First-principles data

With DFT (r2SCAN), we obtain for CuNi2O4 [Fd-3m, cubic] a magnetisation of 0.17 T and a spin polarisation at Fermi level of 100 %.
With r2SCAN+rVV10, we obtain for Tl2MnSb2S6 [C2/m, monoclinic] a magnetisation of 0.14 T and a spin polarisation at Fermi level of 48 %.
With DFT (r2SCAN), we obtain for FeTi2(PO4)3 [R-3c, rhombohedral] a magnetisation of 0.16 T.
With DFT (r2SCAN), we obtain for SrMg2MnN4 [Pmn2_1, orthorhombic] a magnetisation of 0.11 T and a spin polarisation at Fermi level of 100 %.
With DFT (r2SCAN), we obtain for Ag2PO4 [Fddd] a magnetisation of 0.13 T and a spin polarisation at Fermi level of -82 %.
With DFT (r2SCAN), we obtain for La2Rh4Bi3Sb [P-4m2, tetragonal] a magnetisation of 0.048 T and a spin polarisation at Fermi level of 1 %.
With DFT (r2SCAN), we obtain for BaBi7Ti6O24 [P1, triclinic] a magnetisation of 0.023 T.
With DFT (r2SCAN), we obtain for Sc6PdBi2 [P-62m, hexagonal] a magnetisation of 0.25 T and a spin polarisation at Fermi level of 33 %.
With r2SCAN+rVV10, we obtain for Pb2PaCl8 [C2/m] a magnetisation of 0.034 T.
With r2SCAN+rVV10, we obtain for InTi5Te8 [C2/m, monoclinic] a magnetisation of 0.13 T and a spin polarisation at Fermi level of 31 %.
Calculations on Mg2HfVO6 [P1, triclinic] with r2SCAN+U yield a magnetisation of 0.11 T.
Calculations on double perovskite Ca2FeReO6 with r2SCAN+U yield a magnetisation of 0.30 T. Experimentally, Ca2FeReO6 (P21/c) has a saturation moment per atom of 0.24 μB (double perovskite).